First-principles data

We ran r²SCAN on InPO4·H2O in P-1 and found that its electron effective mass m_n* (density of states) is 0.47 m₀, its N_c at 300 K is 8e+18 per cm³, its energy difference between the first and second conduction bands is 1.63 eV, its hole mass is 5.9 m₀, its density-of-states mass m_d* for holes is 6.5 m₀ and its effective density of states in the valence band at 300 K is 4.2e+20 per cm³.
We ran r²SCAN+U on Na3UF8 in I4/mmm and found that its energy above the convex hull is 0.0 meV per atom and its calculated density is 4.83 g/cm3.
We ran r²SCAN on the 99Ru Mössbauer parameters of Sc8RuCu2 in C2/m and found that its Ru isomer shift relative to Ru metal is 0.19 mm/s, its e²qQ for Ru is 0.53 mm/s, its main component V_zz of the EFG tensor at Ru is 6.83 ×10²¹ V/m² and its EFG asymmetry parameter η at the Ru site is 0.69.
When TiIr3Al2 in P4/mmm is calculated with r²SCAN, the CIE L* is 75, the CIE 1976 a* coordinate is 3, the yellowness (b*) is 3 and the colour coordinate C* (CIELAB) is 4.
We ran r²SCAN on TlGa15Mo8O48 in Fmm2 and found that its calculated density is 6.12 g/cm3, its formation energy with respect to competing phases is 84 meV per atom and its atomization energy per atom is 5.09 eV atom⁻¹.
When NiGeTeO6 in P4_2nm is calculated with r²SCAN+U+rVV10, the calculated density is 6.43 g/cm3 and the formation energy with respect to competing phases is -8 meV per atom.
When Ti2Ni2SnSb in I-42d is calculated with r²SCAN, the occupation n_5p per Sn atom is 3.3, the occupied Sn 5p band centre relative to E_F is -3.64 eV, the occupation n_5s per Sb atom is 1.6, the occupied Sb 5s band centre relative to E_F is -11.17 eV, the occupation n_5p per Sb atom is 3.8 and the occupied Sb 5p band centre relative to E_F is -4.61 eV.
When Mg2NiI6 in P-31m is calculated with r²SCAN+U+rVV10, the main component V_zz of the EFG tensor at Mg is 0.067 ×10²¹ V/m², the EFG asymmetry parameter η at the Mg site is 0.00, the abs(C_Q) for Mg is 0.322 MHz, the highest nuclear quadrupole resonance frequency of magnesium is 0.097 MHz, the main component V_zz of the EFG tensor at Ni is 0.124 ×10²¹ V/m² and the EFG asymmetry parameter η at the Ni site is 0.00.